Y2Ir2Cu (C2/c), 193Ir Mössbauer spectrum by r²SCAN → isomeric shift of iridium referred to Ir metal 1.74 mm/s
LaIrB (Cmce), 193Ir Mössbauer spectrum by r²SCAN → isomeric shift of iridium referred to Ir metal 1.73 mm/s
BaIr4In2Sn4 (I-42m), 193Ir Mössbauer spectrum by r²SCAN → isomeric shift of iridium referred to Ir metal -0.72 mm/s
Hf3IrAl3Ge2 (P-62m), 193Ir Mössbauer spectrum by r²SCAN → isomeric shift of iridium referred to Ir metal 1.42 mm/s
Ti4IrBi2 (I4/mcm), 193Ir Mössbauer spectrum by r²SCAN → isomeric shift of iridium referred to Ir metal 2.41 mm/s
BaIrCu2 (R3m), 193Ir Mössbauer spectrum by r²SCAN → isomeric shift of iridium referred to Ir metal 1.14 mm/s
Ti3IrSe8 (R-3m), 193Ir Mössbauer spectrum by r²SCAN+rVV10 → isomeric shift of iridium referred to Ir metal -1.16 mm/s
TbIrGe2 (Immm), 193Ir Mössbauer spectrum by r²SCAN → isomeric shift of iridium referred to Ir metal 0.18 mm/s
ordered IrIn0.5Al0.5 (P4/mmm), 193Ir Mössbauer spectrum by r²SCAN → isomeric shift of iridium referred to Ir metal -0.85 mm/s
Y2IrCu2 (C2/c), 193Ir Mössbauer spectrum by r²SCAN → isomeric shift of iridium referred to Ir metal 1.79 mm/s
BaMgIrAl2 (P4/mmm), 193Ir Mössbauer spectrum by r²SCAN → isomeric shift of iridium referred to Ir metal 0.72 mm/s
ErIr2Si2 (I4/mmm), 193Ir Mössbauer spectrum by r²SCAN → isomeric shift of iridium referred to Ir metal -0.06 mm/s
Ca4RhIr (C2/c), 193Ir Mössbauer spectrum by r²SCAN → isomeric shift of iridium referred to Ir metal 2.19 mm/s
Ti2RuIr (P4/mmm), 193Ir Mössbauer spectrum by r²SCAN → isomeric shift of iridium referred to Ir metal 1.40 mm/s
Nb2IrGa (Pmmm), 193Ir Mössbauer spectrum by r²SCAN → isomeric shift of iridium referred to Ir metal 0.79 mm/s
MnNi4Ir (Cmmm), 193Ir Mössbauer spectrum by r²SCAN → isomeric shift of iridium referred to Ir metal 0.79 mm/s
La6Ir2Te3Se (C2/m), 193Ir Mössbauer spectrum by r²SCAN+rVV10 → isomeric shift of iridium referred to Ir metal 3.70 mm/s
Sr5Ir2Ga5 (C2/m), 193Ir Mössbauer spectrum by r²SCAN → isomeric shift of iridium referred to Ir metal 1.26 mm/s
BaMg2Ir2 (I4/mmm), 193Ir Mössbauer spectrum by r²SCAN → isomeric shift of iridium referred to Ir metal 1.98 mm/s
TiNbCrIr (F-43m), 193Ir Mössbauer spectrum by r²SCAN → isomeric shift of iridium referred to Ir metal 2.04 mm/s, iridium quadrupole splitting Δ 0.00 mm/s
La2IrPd3In2 (P3m1), 193Ir Mössbauer spectrum by r²SCAN → isomeric shift of iridium referred to Ir metal 0.71 mm/s
Sr2IrIn6 (P-3m1), 193Ir Mössbauer spectrum by r²SCAN → isomeric shift of iridium referred to Ir metal -0.55 mm/s
La6IrZn5 (Cmmm), 193Ir Mössbauer spectrum by r²SCAN → isomeric shift of iridium referred to Ir metal 2.28 mm/s
BaIrInGe (P4/nmm), 193Ir Mössbauer spectrum by r²SCAN → isomeric shift of iridium referred to Ir metal -0.45 mm/s
Ti2Mn2Ir2GeSi (P-4m2), 193Ir Mössbauer spectrum by r²SCAN → isomeric shift of iridium referred to Ir metal 0.39 mm/s
Ba6IrS2Br3 (C2/m), 193Ir Mössbauer spectrum by r²SCAN+rVV10 → isomeric shift of iridium referred to Ir metal 3.05 mm/s
Na2AcIrO6 (P21/c), 193Ir Mössbauer spectrum by r²SCAN → isomeric shift of iridium referred to Ir metal 1.62 mm/s
HfZrIrCu (F-43m), 193Ir Mössbauer spectrum by r²SCAN → isomeric shift of iridium referred to Ir metal 2.07 mm/s, iridium quadrupole splitting Δ 0.00 mm/s